Simulation summary

crystal, symmetry, method, result
Nb5W4Al, P4/mmm, r2SCAN, average QTAIM atomic volume of Nb 15.1 Å^3; average QTAIM atomic volume of W 19.7 Å^3; average QTAIM atomic volume of Al 14.2 Å^3
Ca2Pt3Al, R-3m, r2SCAN, average QTAIM atomic volume of Ca 12.7 Å^3; average QTAIM atomic volume of Pt 25.9 Å^3; average QTAIM atomic volume of Al 7.8 Å^3
Ca7Ge3N2, Cmmm, r2SCAN, average QTAIM atomic volume of Ca 14.6 Å^3; average QTAIM atomic volume of Ge 41.8 Å^3; average QTAIM atomic volume of N 19.4 Å^3
Ba3CaGe2O6, P-3m1, r2SCAN, average QTAIM atomic volume of Ba 24.6 Å^3; average QTAIM atomic volume of Ca 10.8 Å^3; average QTAIM atomic volume of Ge 20.2 Å^3; average QTAIM atomic volume of O 14.7 Å^3
Cs3Np3SnSe8, R-3m, r2SCAN+rVV10, average QTAIM atomic volume of Cs 38.6 Å^3; average QTAIM atomic volume of Np 21.9 Å^3; average QTAIM atomic volume of Sn 20.6 Å^3; average QTAIM atomic volume of Se 37.5 Å^3
Ti3CuZn12, P4/mmm, r2SCAN, average QTAIM atomic volume of Ti 11.1 Å^3; average QTAIM atomic volume of Cu 13.3 Å^3; average QTAIM atomic volume of Zn 15.1 Å^3
MgNbPd2, P4/mmm, r2SCAN, average QTAIM atomic volume of Mg 5.5 Å^3; average QTAIM atomic volume of Nb 14.5 Å^3; average QTAIM atomic volume of Pd 21.6 Å^3
Na2CaPbBr6, R3, r2SCAN+rVV10, average QTAIM atomic volume of Na 9.5 Å^3; average QTAIM atomic volume of Ca 14.0 Å^3; average QTAIM atomic volume of Pb 25.6 Å^3; average QTAIM atomic volume of Br 41.9 Å^3
RbRhAs, P4/nmm, r2SCAN+rVV10, average QTAIM atomic volume of Rb 43.6 Å^3; average QTAIM atomic volume of Rh 18.4 Å^3; average QTAIM atomic volume of As 26.8 Å^3
RbBe2VF8, R-3, r2SCAN+U, average QTAIM atomic volume of Rb 27.2 Å^3; average QTAIM atomic volume of Be 1.3 Å^3; average QTAIM atomic volume of V 7.7 Å^3; average QTAIM atomic volume of F 15.3 Å^3
AlH2P3O10, P2_1/c, r2SCAN, average QTAIM atomic volume of Al 3.1 Å^3; average QTAIM atomic volume of H 1.6 Å^3; average QTAIM atomic volume of P 2.8 Å^3; average QTAIM atomic volume of O 15.9 Å^3
Cs2ReI2Br4, I4/mmm, r2SCAN+rVV10, average QTAIM atomic volume of Cs 37.4 Å^3; average QTAIM atomic volume of Re 15.7 Å^3; average QTAIM atomic volume of I 44.6 Å^3; average QTAIM atomic volume of Br 36.3 Å^3
Zr3Pd3Zn2Al, Amm2, r2SCAN, average QTAIM atomic volume of Zr 14.5 Å^3; average QTAIM atomic volume of Pd 23.6 Å^3; average QTAIM atomic volume of Zn 15.8 Å^3; average QTAIM atomic volume of Al 10.6 Å^3
C11H15N3OS, P-1, r2SCAN+rVV10, average QTAIM atomic volume of C 8.4 Å^3; average QTAIM atomic volume of H 6.5 Å^3; average QTAIM atomic volume of O 18.6 Å^3; average QTAIM atomic volume of N 16.9 Å^3; average QTAIM atomic volume of S 25.2 Å^3
Y6AuSb2, P-62m, r2SCAN+rVV10, average QTAIM atomic volume of Y 20.3 Å^3; average QTAIM atomic volume of Au 41.5 Å^3; average QTAIM atomic volume of Sb 43.2 Å^3
HfNbSn4, I4/mcm, r2SCAN, average QTAIM atomic volume of Hf 16.9 Å^3; average QTAIM atomic volume of Nb 17.4 Å^3; average QTAIM atomic volume of Sn 26.9 Å^3
Y3InGe, Fmm2, r2SCAN, average QTAIM atomic volume of Y 18.7 Å^3; average QTAIM atomic volume of In 40.2 Å^3; average QTAIM atomic volume of Ge 35.7 Å^3
Mn5Co24, I-43m, r2SCAN, average QTAIM atomic volume of Mn 10.8 Å^3; average QTAIM atomic volume of Co 11.5 Å^3
Fr2CdS2, Ibam, r2SCAN+rVV10, average QTAIM atomic volume of Fr 43.6 Å^3; average QTAIM atomic volume of Cd 18.6 Å^3; average QTAIM atomic volume of S 36.1 Å^3
Ba3SrAs2N, Immm, r2SCAN+rVV10, average QTAIM atomic volume of Ba 29.0 Å^3; average QTAIM atomic volume of Sr 19.0 Å^3; average QTAIM atomic volume of As 47.3 Å^3; average QTAIM atomic volume of N 17.4 Å^3
HfPd3Al2, P-3m1, r2SCAN, average QTAIM atomic volume of Hf 12.7 Å^3; average QTAIM atomic volume of Pd 21.4 Å^3; average QTAIM atomic volume of Al 8.4 Å^3
NbRhAs2, Pnma, r2SCAN, average QTAIM atomic volume of Nb 13.7 Å^3; average QTAIM atomic volume of Rh 16.1 Å^3; average QTAIM atomic volume of As 17.7 Å^3
BaCuO2, P3_121, r2SCAN+U, average QTAIM atomic volume of Ba 24.6 Å^3; average QTAIM atomic volume of Cu 12.4 Å^3; average QTAIM atomic volume of O 14.5 Å^3
Ca2Pd2Al, Fdd2, r2SCAN, average QTAIM atomic volume of Ca 14.9 Å^3; average QTAIM atomic volume of Pd 31.5 Å^3; average QTAIM atomic volume of Al 16.9 Å^3
Rb2PaU3O12, R-3m, r2SCAN, average QTAIM atomic volume of Rb 33.3 Å^3; average QTAIM atomic volume of Pa 15.9 Å^3; average QTAIM atomic volume of U 14.7 Å^3; average QTAIM atomic volume of O 17.9 Å^3
Li4CuPu3Se8, C2/m, r2SCAN, average QTAIM atomic volume of Li 4.1 Å^3; average QTAIM atomic volume of Cu 13.8 Å^3; average QTAIM atomic volume of Pu 20.5 Å^3; average QTAIM atomic volume of Se 34.5 Å^3
Sr2GeSi, Amm2, r2SCAN, average QTAIM atomic volume of Sr 21.5 Å^3; average QTAIM atomic volume of Ge 35.3 Å^3; average QTAIM atomic volume of Si 34.7 Å^3
Y4HfAs5, I4/m, r2SCAN, average QTAIM atomic volume of Y 15.3 Å^3; average QTAIM atomic volume of Hf 15.1 Å^3; average QTAIM atomic volume of As 31.6 Å^3
cubic Laves phase PuRu2, -, r2SCAN, average QTAIM atomic volume of Pu 18.9 Å^3; average QTAIM atomic volume of Ru 17.3 Å^3
Au8ZnGa2, P-1, r2SCAN, average QTAIM atomic volume of Au 19.4 Å^3; average QTAIM atomic volume of Zn 11.9 Å^3; average QTAIM atomic volume of Ga 11.9 Å^3
BiCuO3, Pnma, r2SCAN, average QTAIM atomic volume of Bi 20.6 Å^3; average QTAIM atomic volume of Cu 10.5 Å^3; average QTAIM atomic volume of O 13.7 Å^3
Y2ZrZn, P4/mmm, r2SCAN, average QTAIM atomic volume of Y 19.2 Å^3; average QTAIM atomic volume of Zr 34.9 Å^3; average QTAIM atomic volume of Zn 27.9 Å^3